First-principles data

According to r²SCAN+D4, Rb2CaCl2I2 (space group I4/mmm) (P = 6 GPa) has a static dielectric constant of 5.4.

According to r²SCAN+U and HSE06, AlCr2VO6 (space group R3) has a static dielectric constant of 12.0.

According to r²SCAN+D4, MgZn5O6 (space group P-3m1) has a static dielectric constant of 20.3.

At the DFT (r2SCAN) level, Sr2(SO3)(SO4) (space group Cm) shows a static dielectric constant of 6.8.